First-principles data

Q: What does DFT (r2SCAN) give for Au2 Ca2 Mg3 (space group C2/m)?
A: The second-order elastic constant C11 is 68.4 GPa, the second-order elastic constant C12 is 41.0 GPa, the second-order elastic constant C13 is 27.4 GPa, the second-order elastic constant C22 is 78.4 GPa, the second-order elastic constant C23 is 43.1 GPa and the second-order elastic constant C33 is 79.5 GPa.

Task: estimate the r²SCAN+rVV10 result for AuSbTe (space group C2/c) (temperature: 300).
Answer: lattice contribution to the c-axis thermal conductivity at 300 K from Boltzmann transport theory at the r2SCAN level 2.86 W/(m K)

Task: estimate the DFT (r2SCAN) result for β-MoB (space group Cmcm).
Answer: highest phonon frequency ω_max 732 cm^-1, arithmetic mean of the phonon frequencies 390 cm^-1, Debye temperature θD from the average phonon frequency 748 K, largest gap in the vibrational density of states (VDOS) 181 cm^-1, ZPE 72.5 meV per atom and cV(298 K) 0.343 J/(g K)
Experiment gives MoB (phase not stated) a Debye temperature of 553 K (calorimetric, low-temperature specific heat).

Task: estimate the MACE-MPA-0 (machine-learned potential) result for Ca9Te2SeC9 (space group P-62m).
Answer: G_Hill 30.72 GPa, Young's modulus (Voigt–Reuss–Hill average) 79.61 GPa, maximum zone-centre vibrational frequency of the computational cell 1576 cm^-1, E_mix (ref. Ca3SeC3 and Ca3TeC3, both P-6m2) 1.248 meV per atom, Poisson's ratio (Hill) 0.296 and vL (polycrystal) 5.760 km/s

Task: estimate the hybrid DFT (HSE06) result for Ag2Ga2SeS3 (space group C2).
Answer: high-frequency dielectric constant ε∞ 6.05, index of refraction (n) 2.46, birefringence magnitude 0.071, reflectivity below the band gap 0.178 and αe 26.7 Å³ per formula unit

Task: estimate the DFT (r2SCAN) result for N2 W1 Zn1 (space group P63/mmc).
Answer: high-frequency dielectric constant ε∞ 11.9, lattice contribution to the static dielectric constant 17.9, index of refraction (n) 3.46, birefringence magnitude 0.741, reflectivity below the band gap 0.304 and αe 7.37 Å³ per formula unit

Task: estimate the GLLB-SC result for zinc-blende magnesium selenide.
Answer: hole eff. mass (directional harmonic avg.) 0.632 m_0

Q: What does HSE12 give for Mn2 W1 Zn1 (space group P4/mmm)?
A: The D(E) averaged from about 0.2 eV below to about 0.2 eV above EF is 0.282 states/eV per atom, the spin polarisation in the vicinity of the Fermi level is 21.14 % and the largest atomic spin magnetic moment is 4.058 μ_B.

Task: estimate the r²SCAN+rVV10 result for LaFeO3 (100) (Pnma) with a TmOI (001) (P4/nmm) overlayer.
Answer: ideal work of separation (W_sep) 0.36 J/m^2, minimum interfacial distance 3.39 Å and interface dipole Δ -0.36 eV

Task: estimate the HSE06 + SOC result for holes in PbReO4Cl (space group Pmn21).
Answer: maximum S²σ/τ at 300 K 7.6 ×10¹⁰ W/(m K² s), maximum S²σ/τ at 600 K 11 ×10¹⁰ W/(m K² s) and maximum S²σ/τ at 900 K 14 ×10¹⁰ W/(m K² s)

Task: estimate the DFT (r2SCAN) result for Bi2 Mo1 O6 (space group Pbca).
Answer: elastic shear modulus 59.2 GPa, modulus of elasticity 127 GPa, Poisson's ratio ν 0.07, mass per unit volume 8.41 g/cm^3, bulk modulus B 48.1 GPa and AU 1.1
As measured, Bi2 Mo1 O6 (koechlinite, Pca21) has a density of 8.281 g/cm³ (X-ray density).

Q: What does rev-vdW-DF2 give for strontium scandate (SrSc2O4) (space group C2/m)?
A: The electron effective mass is 1.85 m_0.

Task: estimate the r²SCAN+rVV10 result for Se8 V3 W1 (space group Cm) (absolute temperature 600 K).
Answer: third-order anharmonic force in classically sampled thermal configurations as a percent of the harmonic force 20, four-phonon scattering as a percentage of all scattering of heat-carrying phonons 6 and coherence contribution to lattice thermal conductivity in percent 1

Q: What does r²SCAN with HSE06 band edges give for lanthanum-site magnesium in Ruddlesden–Popper BaLa2In2O7 (remark: further charges may be stable)?
A: The FWHM at 300 K of the luminescence from electron capture by a centre of charge 0 is 0.63 eV.

Task: estimate the hybrid DFT (HSE06) result for the (11-20) surface plane of Bi1 C1 Hf2 (space group P63/mmc) (5.1-Å-thick slab).
Answer: D(E) averaged from about 0.2 eV below to about 0.2 eV above EF 0.433 states/eV per atom

Task: estimate the PET-OMat-S (machine-learned potential) result for Co1 Ni1 Sc2 Zn2 Zr2 (space group I4mm).
Answer: min. optical phonon freq. at Γ (imag. as negative) 77.89 cm^-1